{"formula": "KGeNbO₅", "sg": "P1̄", "xc": "HSE06, on the structure from r²SCAN+rVV10, of the electrons alone, at long wavelengths", "refractive index in HSE06": 1.950, "birefringence in HSE06": 0.112}
{"formula": "TlTbP₂Se₆", "sg": "P2₁", "case": "at 600 K", "xc": "r²SCAN+rVV10", "lattice thermal conductivity (a) [W/(m K)]": 0.44, "lattice thermal conductivity (b) [W/(m K)]": 0.49, "lattice thermal conductivity (c) [W/(m K)]": 0.30}
{"formula": "RbErBeF₆", "sg": "P2₁/m", "xc": "DFT-r2SCAN", "nearest neighbours (Be–F) [Å]": 1.53, "nearest neighbours (Er–F) [Å]": 2.22, "nearest neighbours (Rb–F) [Å]": 2.82}
{"formula": "Hf₃MoFe₈", "sg": "R3m", "xc": "DFT-r2SCAN", "mean Bader basin volume (Hf) [Å³]": 13.9, "mean Bader basin volume (Mo) [Å³]": 17.8, "mean Bader basin volume (Fe) [Å³]": 13.7}
{"formula": "La₂Fe₄Co₁₃", "sg": "R3m", "xc": "DFT-r2SCAN", "electrons per atom (filled shells, Co 3d)": 7.7, "band centre from the Fermi level (filled shells, Co 3d) [eV]": -2.74}
{"formula": "CO2", "sg": "R-3c", "xc": "rVV10", "lowest optical phonon at the zone centre (negative if imaginary) [cm⁻¹]": 27.55}
{"formula": "CrTaAs₂", "sg": "P3̄m1", "xc": "DFT-HSE06", "calculated band gap [eV]": 0.00}
{"formula": "Zr6PS9Te2", "case": "sheet, close pair", "xc": "r²SCAN+SOC", "remark": "doubtful: it includes the strain energy of another functional's geometry", "interaction energy of the pair (negative for attraction) [eV]": -0.701}
{"formula": "Li4TeO5", "sg": "P-1", "case": "(1-10) surface", "xc": "DFT-r2SCAN", "surface energy [J/m²]": 0.76}
{"formula": "RbAgPuSe3", "sg": "Cmcm", "xc": "r²SCAN+rVV10", "energy above hull [meV/atom]": 0.0, "cohesive energy [eV/atom]": 3.94, "density [g/cm³]": 6.62, "formation energy with spin-orbit coupling [eV/atom]": -1.315}
{"formula": "aluminum nitride", "case": "lithium-titanium pair (LiAl–TiAl)", "xc": "DFT-HSE06", "net spin moment (charge 0) [μB]": 1, "net spin moment (charge -1) [μB]": 0, "net spin moment (charge -2) [μB]": 1}
{"formula": "Y₃RhNi(010) slab", "sg": "P2₁/m", "case": "3.9 Å film", "xc": "HISS", "work function [eV]": 2.79}
{"formula": "Fe₃Pt₄Ni₄", "sg": "Immm", "xc": "DFT-PBEsol", "formation energy [eV per atom]": -0.14}
{"formula": "tetragonal potassium copper fluoride", "sg": "I4/mcm", "xc": "r²SCAN+U", "nearest neighbours (Cu–F) [Å]": 1.88, "nearest neighbours (K–F) [Å]": 2.85}
{"formula": "tetragonal MnFeAs", "sg": "P4/nmm", "xc": "DFT-r2SCAN", "resistivity times mean free path along worst axis [×10⁻¹⁶ Ω m²]": 45.6, "spin polarisation of current [%]": 42}
{"formula": "ordered In₀.₅Ga₀.₅F₃(112̄0) slab", "sg": "R3̄", "case": "12.9 Å film", "xc": "DFT-PBEsol", "surface energy [J/m²]": 0.70}
{"formula": "DyCuSi", "sg": "P6₃/mmc", "xc": "DFT-r2SCAN", "interband ε2 (3 eV)": 7.5, "interband ε2 (5 eV)": 11}
{"formula": "C₃₂H₃₂CuN₂O₁₀", "sg": "P1̄", "xc": "r²SCAN+rVV10", "elastic constant (C44) [GPa]": 4.7, "elastic constant (C55) [GPa]": 4.9, "elastic constant (C66) [GPa]": 24.1, "elastic constant (C14) [GPa]": 1.7, "elastic constant (C15) [GPa]": -0.2, "elastic constant (C16) [GPa]": 9.2}
{"formula": "ordered Mo₀.₅W₀.₅Fe₃", "sg": "Amm2", "case": "1 + 1 superlattice", "xc": "DFT-r2SCAN", "remark": "doubtful", "density of states within about 0.4 eV of the Fermi level [states/eV per atom]": 0.704, "spin polarisation near the Fermi level [%]": 26.83, "largest spin moment on one atom [μB]": 2.753}
{"formula": "Ag2HgBr2I2", "sg": "P1", "xc": "PET-OMat-S (machine-learned potential)", "lowest optical phonon at the zone centre (negative if imaginary) [cm⁻¹]": 25.92}
{"formula": "Sc₂GaSi", "sg": "P2₁/m", "xc": "DFT-r2SCAN", "states at the Fermi level [per eV per atom]": 0.61}
{"formula": "Rh₅Ga₄Sn", "sg": "P4/mmm", "case": "Sn-119 Moessbauer spectrometry", "xc": "DFT-r2SCAN", "isomer shift against CaSnO3 or SnO2 (Sn) [mm/s]": 1.59, "quadrupole splitting (Sn) [mm/s]": 0.95, "field gradient Vzz (Sn) [×10²¹ V/m²]": -11.4, "field gradient's asymmetry (Sn)": 0.00}
{"formula": "KMnAs", "sg": "P4/nmm", "xc": "r²SCAN+rVV10", "mean phonon frequency (K) [cm-1]": 125, "mean phonon frequency (Mn) [cm-1]": 165, "mean phonon frequency (As) [cm-1]": 146}
{"formula": "Ca₂NiO₄", "sg": "I4/mmm", "case": "spins ferromagnetic", "xc": "DFT-PBEsol", "volume [Å³ per atom]": 11.2}
{"formula": "Ba₂As", "sg": "I4/mmm", "case": "+1.5% biaxial strain in the (100) plane", "xc": "DFT (LDA)", "calculated band gap [eV]": 0.00}
{"formula": "La2Rh2B2CN", "sg": "P4mm", "case": "1 + 1 superlattice", "xc": "vdW-DF-cx", "density of states within about 0.4 eV of the Fermi level [states/eV per atom]": 0.358}
{"formula": "TbFeSi", "sg": "P4/nmm", "xc": "DFT-r2SCAN", "formation energy [eV per atom]": -0.55}
{"formula": "RbCdBiBr₃Cl₃", "sg": "P1", "xc": "PET-OMAD-S (machine-learned potential)", "shear modulus (Hill average) [GPa]": 3.79, "Young's modulus (Hill average) [GPa]": 10.20, "Poisson's ratio (Hill average)": 0.347, "longitudinal speed of sound in a polycrystal [km/s]": 2.020, "transverse speed of sound in a polycrystal [km/s]": 0.978, "elastic Debye temperature [K]": 99.97}
{"formula": "Ba3Nb2VO9", "sg": "P-3m1", "case": "at 600 K", "xc": "r²SCAN+U", "median free path (heat carriers) [nm]": 25, "median speed (heat carriers) [km/s]": 3.1, "median lifetime (heat carriers) [ps]": 7.8}
{"formula": "HfRhGa", "sg": "P6̄2m", "xc": "DFT-r2SCAN", "absorption of a small sphere in water (400 to 700 nm) [μm²/μm³]": 9.1, "absorption of a small sphere in water (700 to 1350 nm) [μm²/μm³]": 6.2}
{"formula": "Y₂ZnS₄", "sg": "Pnma", "case": "yttrium self-interstitial (Yᵢ)", "xc": "r²SCAN with HSE06 band edges", "remark": "further charges may be stable", "zero phonon line (hole capture at charge +2) [eV]": 2.10, "relaxation energy (hole capture at charge +2) [eV]": 0.42, "mean phonon energy (hole capture at charge +2) [meV]": 31, "lower bound on the Huang Rhys factor (hole capture at charge +2)": 13.2, "classical barrier to nonradiative capture (hole capture at charge +2) [eV]": 1.71, "emission peak if radiative (hole capture at charge +2) [eV]": 1.68}
{"formula": "SrIrIn₂", "sg": "Cmcm", "xc": "DFT-r2SCAN", "shear modulus [GPa]": 27.4, "Young's modulus [GPa]": 71.5, "Poisson ratio": 0.30, "density [g/cm³]": 8.72, "hydrostatic bulk modulus [GPa]": 57.2, "universal anisotropy index": 2.2}